According to GGA-PBEsol, the O_i× defect in monoclinic In5P4As in C2/m (30-site supercell) has a D(E) averaged from about 0.4 eV below to about 0.4 eV above EF of 0.396 states/eV per atom.